Calculated properties

tetragonal In(101) on a hexagonal La(0001) substrate by r2SCAN+rVV10 => work of separation (WoS) 1.97 J m⁻², shortest interatomic distance across the interface 3.25 Å, ΔΦ (In relative to La) 0.630 eV
hexagonal V₂GaC(0001) on a tetragonal NbRu(111) substrate by r2SCAN+rVV10 => work of separation (WoS) 5.02 J m⁻², shortest interatomic distance across the interface 2.36 Å, ΔΦ (V₂GaC relative to NbRu) 0.37 eV